Simulation summary

| compound | space group | case | functional | computed smallest valence-to-conduction band separation at the same k-point [eV] | experiment |
|---|---|---|---|---|---|
| tetragonal thallium monosulfide | I4/mcm, #140 | on the r2SCAN+rVV10 structure | QSGW | 2.21 | TlS (TlS II, α-NaFeO2 type, R-3m): optical gap = 1.0 eV (298 K, high-pressure phase retained at ambient pressure, uncertainty 0.1 eV, optical absorption) |